r²SCAN run on SrZn(SeO₃)₂ (P2₁/c) finished: density-of-states mass of conduction electrons = 12 m_0, effective density of states for electrons at T = 300 K = 1.1e+21 cm^-3, gap to the next-higher conduction band = 0.00 eV, hole effective mass = 7.7 m_0, density of states effective mass of holes = 11 m_0, VB effective density of states at 300 K = 8.9e+20 cm^-3